r2SCAN meta-GGA gives FrHgF4 (space group C2/c) an electron density of states mass of 15 m_e, an effective density of conduction states at 300 K of 1.4e+21 per cm³, a distance to the next conduction band of its spin of 0.00 eV, a hole mass of 5.5 m_e, a hole density of states mass of 9.2 m_e and an effective density of valence states at 300 K of 7e+20 per cm³. r2SCAN meta-GGA predicts that K6U5O15(AsO4)2 (space group P2_1/c, monoclinic) has an electron density of states mass of 32 m_e, an effective density of conduction states at 300 K of 4.5e+21 per cm³, a distance to the next conduction band of 0.00 eV, a hole mass of 5.7 m_e, a hole density of states mass of 5.4 m_e and an effective density of valence states at 300 K of 3.1e+20 per cm³.